Crystal & Space group & System & Functional & Remark & Result \\
\hline
Rb₃La₂AcSe₆ & #12 & - & r²SCAN+rVV10 & - & E_hull 2 meV/atom; atomization energy per atom 4.67 eV/atom; density 4.97 g/cm³; formation energy E_f calculated with spin–orbit coupling (SOC) -2.086 eV/atom \\
InPSeS₃ & #1 & at 300 kelvin & r²SCAN+rVV10 & - & lattice thermal conductivity along the a axis within a single 100 nm grain 1.7 W/(m K); lattice thermal conductivity along the b axis within a single 100 nm grain 1.8 W/(m K); lattice thermal conductivity κL of an individual 100 nm crystallite along the c axis 1.9 W/(m K) \\
monoclinic Ba₂ZnO₃(010) deposited on 1:2 ordered perovskite Ba₃MgNb₂O₉(101̄2) & - & - & r²SCAN+rVV10 & - & work of separation W_sep 0.598 J/m2; shortest interatomic distance across the interface 2.62 angstrom; interfacial dipole -1.29 eV \\
Ag₃SO₄F & #215 & - & HISS & - & frequency of the lowest Γ-point optical mode (negative values denote imaginary frequencies) 46.10 1/cm \\
Rh₂PdSn & #139 & - & PET-MAD-S 1.6 (machine-learned potential) & without LO-TO splitting & top zone-centre optical mode 223 1/cm \\
LiPrSb(102) surface & #62 & - & r2SCAN meta-GGA & - & surface energy 0.7 J/m2 \\
amorphous W60Si20N20 & - & - & r2SCAN meta-GGA & a learned potential made the glass; not converged & Seebeck coefficient S at room temperature -1.0 μV/K \\
MgRhCuGa & F-43m & - & r2SCAN meta-GGA & - & ε2^inter(0.5 eV) 41; ε2^inter(0.75 eV) 27; ε2^inter(1 eV) 8.5; ε2^inter(1.25 eV) 3.7; ε2^inter(1.5 eV) 3.6; ε2^inter(2 eV) 6.4 \\
Y4In3GaAl8 & I4/mmm & - & DFT-LDA & doubtful: it includes the strain energy of another functional's geometry & formation energy referenced to the P4/mmm phases of YGaAl₂ and YInAl₂ 3.738 meV/atom \\
LiMnS₂ & #58 & - & HSE06 hybrid DFT & - & computed band gap Eg 1.5 eV \\
Nb₂ZrVB₃ & #8 & - & DFT-LDA & - & density of states within about 0.4 eV of the Fermi energy 0.528 states/eV per atom \\
Mg₂CdZnSe₄(103) surface & #121 & - & r²SCAN+rVV10 & - & surface energy 0.7 J/m2 \\
Hf4ZrS5Se5 & Cm & sheet, 2 layers & r²SCAN+D3(BJ) & - & cleavage energy Ecl 0.4 J/m2 \\
SmTbEr₂N₄ & #10 & - & r2SCAN meta-GGA & 4f levels left out & E_hull 16 meV/atom; density 9.84 g/cm³ \\
ZnTa₃B₈ & #191 & - & HISS+SOC & - & computed band gap Eg 0.0 eV \\
Li₂GaAlSe₄ & #121 & - & PBEsol+D3(BJ) & - & volume per atom 22 Å³/atom \\
cubic BaF₂(110) deposited on tetragonal AgAlSe₂(101), coincidence cell 2 & - & - & r²SCAN+rVV10 with HSE06 band edges & - & valence band offset (BaF₂ relative to AgAlSe₂) -3.72 eV; conduction band offset (BaF₂ relative to AgAlSe₂) 2.80 eV \\
TaV₂O₆ & #1 & - & r²SCAN+U and HSE06 & - & static dielectric constant 16 \\
AlN & - & pair made of a Si substitutional on Al and a Sc substitutional on Al & HSE06 hybrid DFT & - & (+/0) donor level above the valence band 5.12 eV; (+/0) donor level below the conduction band 0.47 eV; (0/-) acceptor level above the valence band 5.32 eV; (0/-) acceptor level below the conduction band 0.28 eV \\
β-SrGe(PO₄)₂ & - & holes & HSE06 + SOC & - & maximum PF/τ at room temperature 15 ×10¹⁰ W/(m K² s); maximum PF/τ at 600 K 29 ×10¹⁰ W/(m K² s); maximum PF/τ at 900 K 37 ×10¹⁰ W/(m K² s) \\
AgCrP₂S₆ & #13 & +2.4% uniaxial deformation along [001], cell otherwise fixed & r²SCAN+rVV10 & not the ground state & magnetic moment per atom 0.3 Bohr magnetons per atom \\
K4Mg3AlTe4SCl3 & P1 & - & r2SCAN meta-GGA & - & E_f -1.5 eV/atom \\
Ti₂CCl₂/antimonene monolayer & - & - & r²SCAN+rVV10 & - & work of separation without relaxation 0.212 J/m2; monolayer–substrate separation 3.64 angstrom; WF of the contact 4.37 eV; vacuum level (VL) shift due to the added sheet 0.0776 eV \\
Zn₃W/amorphous Al₂O₃ interface & - & - & r2SCAN meta-GGA & a learned potential made the glass & workfunction of the detached gate metal 4.089 eV; ideal work of separation with unrelaxed surfaces 0.967 J/m2 \\
GaTa₃N₆ & #141 & - & r2SCAN meta-GGA & - & magnetic moment per atom 0.0 Bohr magnetons per atom \\
Ga₂Al₄P₃As₃ & #115 & - & r2SCAN meta-GGA & - & computed minimum vertical band gap 1.718 eV \\
MgPd₂Au(110) surface & #225 & - & r2SCAN meta-GGA & - & work function 4.5 eV \\
AcNpO4 & C2/c & - & r²SCAN+U & - & principal component of the electric field gradient at the actinium site -17.2 ×10²¹ V/m²; EFG asymmetry (Ac) 0.13 \\
Rb₃Tl₂I₅ & #12 & Tl self-interstitial, growth conditions most conducive to defect formation & r²SCAN+rVV10 with HSE06 band edges & - & defect formation energy at the valence band maximum (q = +1) -0.92 eV; defect formation energy at the valence band maximum (q = 0) 1.60 eV; defect formation energy at the valence band maximum (q = -1) 4.77 eV \\
MoSe2 & Pa-3 & - & revTPSS & - & magnetic moment per atom 0.7 Bohr magnetons per atom \\
C₈H₇N₃O₃S & #2 & - & r²SCAN+rVV10 & - & E_hull 276 meV/atom; atomization energy per atom 4.95 eV/atom; density 1.73 g/cm³ \\
Sr₂HfS₄ & #55 & - & HSE06 hybrid DFT & - & computed band gap Eg 2.4 eV \\